At the HSE06 level, Rb2HfTeS2 (space group Cmcm) shows a calculated energy band gap of 2.2 eV.
According to CAM-B3LYP, ordered RbLiS$_{0.5}$Se$_{0.5}$ (space group P4mm) has a calculated energy band gap of 6.3 eV.
At the r2SCAN level, Ru$_{4}$NiCu$_{3}$Al$_{8}$ intermetallic (space group Amm2) shows a calculated energy band gap of 0.0 eV.
According to r2SCAN, MgHf$_{3}$Rh$_{4}$ intermetallic (space group R$\bar{3}$m) has a calculated energy band gap of 0.0 eV.
At the r2SCAN level, the scandium copper arsenide ScCuAs2 (space group P4/nmm) shows a calculated energy band gap of 0.0 eV.
According to GLLB-SC, Pb$_{3}$Be$_{3}$S$_{2}$Se$_{4}$ (space group Cm) (+1.5% uniaxial strain along [010], other dimensions held) has a calculated energy band gap of 2.2 eV.
According to r2SCAN, Mn$_{2}$B$_{2}$Si (space group Cmmm) (-2.4% biaxial strain in the (001) plane, other dimensions held) has a calculated energy band gap of 0.0 eV.
At the r²SCANh level, molybdenum(III) oxide (Mo$_{2}$O$_{3}$) (space group R$\bar{3}$c) shows a calculated energy band gap of 0.2 eV.
According to HSE06, Pb4Se3S (space group Cm) (on the lattice of Sn4Se3S) has a calculated energy band gap of 1.4 eV.
According to HSE06, CuAuAl2Te4 (space group Pmn21) has a calculated energy band gap of 1.4 eV.
At the GW (G0W0 from PBE) level, Ba2SnTiO6 (space group Fm-3m) shows a calculated energy band gap of 4.8 eV.
According to HSE06, Mn$_{2}$Co$_{2}$Ni$_{2}$Au$_{2}$N (space group Fmmm) has a calculated energy band gap of 0.0 eV.